First-principles data

Formula  Functional  Remark  Cahill-Watson-Pohl minimum thermal conductivity at T = 300 K [W m-1 K-1]  Cahill–Pohl κ_min(T → ∞) [W m-1 K-1]  Speed of sound (longitudinal) [km s⁻¹]  Shear wave velocity [km s⁻¹]
amorphous Hf75Al25 oxide  r2SCAN+rVV10  a learned potential made the glass  0.97  1.1  5.02  2.64
amorphous 88.7Ga2O3-11.3HfO2 (mol%)  r2SCAN+rVV10  a learned potential made the glass  1.0  1.2  5.50  2.85
amorphous 57.9In2O3-15Al2O3-14Ga2O3-13.1SnO2 (mol%)  r2SCAN+rVV10  a learned potential made the glass  0.97  1.1  5.24  2.71
amorphous Si23Te51Se26  r2SCAN+rVV10  a learned potential made the glass; its conductivities tend to be high  0.24  0.24  2.19  1.19